Computed values

Within r²SCAN+rVV10 with HSE06 band edges, Sn on Bi's site in BiO(IO3) in Pca21 (in equilibrium with the phases into which the crystal would decompose) (remark: further charges may be stable) is found to have a formation energy with Fermi level at valence band top (charge 0) of 3.25 eV and a formation energy with Fermi level at valence band top (charge -1) of 5.52 eV.